DFT results

| Formula | Space group | Case | Method | Result |
|---|---|---|---|---|
| InSn2Bi | Fm-3m, cubic | 119Sn Mössbauer parameters | r²SCAN+rVV10 | Sn isomer shift δ (vs. CaSnO3 or SnO2) 2.92 mm/s; QS(Sn) 0.00 mm/s |
| LaSnSb2 | P4/nmm, tetragonal | 119Sn Mössbauer parameters | r²SCAN+rVV10 | Sn isomer shift δ (vs. CaSnO3 or SnO2) 2.93 mm/s; QS(Sn) -0.64 mm/s; main component Vzz of the EFG tensor at Sn 7.78 ×10²¹ V/m²; Sn quadrupolar asymmetry parameter ηQ 0.00 |
| Cr4SnSe8 | F-43m, cubic | 119Sn Mössbauer parameters | r2SCAN | Sn isomer shift δ (vs. CaSnO3 or SnO2) 1.88 mm/s; QS(Sn) 0.00 mm/s |
| pabstite (BaSnSi3O9) | - | 119Sn Mössbauer parameters | r2SCAN | Sn isomer shift δ (vs. CaSnO3 or SnO2) -0.19 mm/s; QS(Sn) 0.07 mm/s; main component Vzz of the EFG tensor at Sn -0.79 ×10²¹ V/m²; Sn quadrupolar asymmetry parameter ηQ 0.00 |
| BaZn2InSn | P4/nmm | 119Sn Mössbauer spectrum | r2SCAN | Sn isomer shift δ (vs. CaSnO3 or SnO2) 1.88 mm/s; QS(Sn) -0.12 mm/s; main component Vzz of the EFG tensor at Sn 1.44 ×10²¹ V/m²; Sn quadrupolar asymmetry parameter ηQ 0.00 |
| TiSnTe2 | R-3m, rhombohedral | 119Sn Mössbauer parameters | r²SCAN+rVV10 | Sn isomer shift δ (vs. CaSnO3 or SnO2) 3.18 mm/s; QS(Sn) -0.98 mm/s; main component Vzz of the EFG tensor at Sn 11.8 ×10²¹ V/m²; Sn quadrupolar asymmetry parameter ηQ 0.00 |
| Hf5CuSn3 | P63/mcm, hexagonal | 119Sn Mössbauer parameters | r2SCAN | Sn isomer shift δ (vs. CaSnO3 or SnO2) 1.61 mm/s; QS(Sn) -0.70 mm/s; main component Vzz of the EFG tensor at Sn 7.78 ×10²¹ V/m²; Sn quadrupolar asymmetry parameter ηQ 0.74 |
| Tl2HgSnTe4 | I-42m, tetragonal | 119Sn Mössbauer parameters | r²SCAN+rVV10 | Sn isomer shift δ (vs. CaSnO3 or SnO2) 1.93 mm/s; QS(Sn) -0.06 mm/s; main component Vzz of the EFG tensor at Sn 0.78 ×10²¹ V/m²; Sn quadrupolar asymmetry parameter ηQ 0.00 |
| Ag2CdSnS4 | Pm, monoclinic | 119Sn Mössbauer parameters | r²SCAN+rVV10 | Sn isomer shift δ (vs. CaSnO3 or SnO2) 1.52 mm/s; QS(Sn) 0.98 mm/s; main component Vzz of the EFG tensor at Sn -11.6 ×10²¹ V/m²; Sn quadrupolar asymmetry parameter ηQ 0.36 |
| Mg2Pd3Sn | R-3m, rhombohedral | 119Sn Mössbauer parameters | r2SCAN | Sn isomer shift δ (vs. CaSnO3 or SnO2) 1.61 mm/s; QS(Sn) 1.58 mm/s; main component Vzz of the EFG tensor at Sn -19.1 ×10²¹ V/m²; Sn quadrupolar asymmetry parameter ηQ 0.00 |
| BaSnCl6 | Cc, monoclinic | 119Sn Mössbauer parameters | r²SCAN+rVV10 | Sn isomer shift δ (vs. CaSnO3 or SnO2) 0.67 mm/s; QS(Sn) -0.26 mm/s; main component Vzz of the EFG tensor at Sn 3.08 ×10²¹ V/m²; Sn quadrupolar asymmetry parameter ηQ 0.39 |
| K4SnCl6 | R-3c | 119Sn Mössbauer spectrum | r²SCAN+rVV10 | Sn isomer shift δ (vs. CaSnO3 or SnO2) 4.36 mm/s; QS(Sn) 0.06 mm/s; main component Vzz of the EFG tensor at Sn -0.70 ×10²¹ V/m²; Sn quadrupolar asymmetry parameter ηQ 0.00 |
| Sr3FeSn2O9 | P-3m1 | 119Sn Mössbauer spectrum | r2SCAN | Sn isomer shift δ (vs. CaSnO3 or SnO2) 0.05 mm/s; QS(Sn) 0.11 mm/s; main component Vzz of the EFG tensor at Sn -1.37 ×10²¹ V/m²; Sn quadrupolar asymmetry parameter ηQ 0.00 |
| Y4RuSn | C2/c, monoclinic | 119Sn Mössbauer parameters | r2SCAN | Sn isomer shift δ (vs. CaSnO3 or SnO2) 1.81 mm/s; QS(Sn) -1.18 mm/s; main component Vzz of the EFG tensor at Sn 14.2 ×10²¹ V/m²; Sn quadrupolar asymmetry parameter ηQ 0.07 |
| Sr2Pd4Ga3Sn | P-4m2, tetragonal | 119Sn Mössbauer parameters | r2SCAN | Sn isomer shift δ (vs. CaSnO3 or SnO2) 1.85 mm/s; QS(Sn) 0.91 mm/s; main component Vzz of the EFG tensor at Sn -11.0 ×10²¹ V/m²; Sn quadrupolar asymmetry parameter ηQ 0.00 |
| Rh2ZnSn | Fm-3m, cubic | 119Sn Mössbauer parameters | r2SCAN | Sn isomer shift δ (vs. CaSnO3 or SnO2) 1.22 mm/s; QS(Sn) 0.00 mm/s |